When a neutral vacant zinc site in Zn2SiTe4 in I-4 (Zn-rich) is calculated with r²SCAN, the formation energy is 2.01 eV.

We ran r²SCAN on the neutral fluorine interstitial in SnSiO4 in Cmmm (24-atom cell, from the pure elements) and found that its formation energy is 1.17 eV.

When a neutral vacant aluminum site (site 4 of 4) in In2Al4AsSb5 in P1 (24-atom cell, from the pure elements) is calculated with PBEsol+D3 (remark: doubtful: it includes the strain energy of another functional's geometry), the formation energy is 2.37 eV.

When a neutral vacant silver site in SrAg3As2 in C2/m (site 4i at 0.31 0 0.56, Ag-rich) is calculated with r²SCAN, the formation energy is 0.13 eV.

When a neutral vacant silicon site (site 5 of 8) in SnGe2Si4 in R3m (42-atom cell, from the pure elements) is calculated with WC (remark: doubtful: it includes the strain energy of another functional's geometry), the formation energy is 1.08 eV.

We ran optB88-vdW on neutral selenium on the tellurium site (site 1 of 2) in WMoSSe2Te in P3m1 (48-atom cell, from the pure elements) (remark: doubtful: it includes the strain energy of another functional's geometry) and found that its formation energy is -1.07 eV.

We ran r²SCAN on a neutral vacant platinum site in Zr3Pt4 in R-3 (site 3a at 0 0 0, Pt-rich) and found that its formation energy is 1.56 eV.

We ran r2SCAN+SOC on a neutral Li interstitial in SnSi7C2 in Cm (30-atom cell, from the pure elements) and found that its formation energy is 0.33 eV.

We ran r²SCAN on a neutral vacant tellurium site (next to 1 Cd and 5 Sn) in CdSn4Te5 in I4/mmm (50-atom cell, from the pure elements) and found that its formation energy is 2.22 eV.

When the neutral hydrogen interstitial in WMo2Se2Te4 in P-6m2 (36-atom cell, from the pure elements) is calculated with PBEsol (remark: doubtful: it includes the strain energy of another functional's geometry), the formation energy is 0.39 eV.

When neutral cadmium on the magnesium site (site 3 of 3) in Mg3CdZn2Te6 in Cm (36-atom cell, from the pure elements) is calculated with r²SCAN, the formation energy is 0.99 eV.

When neutral zirconium on the lithium site (site 1 of 2) in Li2MnZrSe4 in P2/m (32-atom cell, from the pure elements) is calculated with MACE-MPA-0 (machine-learned potential) (remark: not the ground state), the formation energy is 0.43 eV.

When neutral aluminum on the titanium site in ScTi2Al4 in I4/mmm (28-atom cell, from the pure elements) is calculated with LDA (remark: doubtful: it includes the strain energy of another functional's geometry), the formation energy is 0.51 eV.

We ran rev-vdW-DF2 on a neutral vacant gallium site (site 2 of 4) in Ga4N3As in Pm (32-atom cell, from the pure elements) (remark: doubtful: it includes the strain energy of another functional's geometry) and found that its formation energy is 2.00 eV.

When a neutral vacant germanium site (next to 6 Pt and 2 Si) in Pt7PdGe2Si6 in Pm (32-atom cell, from the pure elements) is calculated with PBEsol, the formation energy is 0.90 eV.

We ran PBEsol on a neutral vacant indium site (7-fold site) in Ni3In7 in Im-3m (40-atom cell, Ni-rich) and found that its formation energy is 0.99 eV.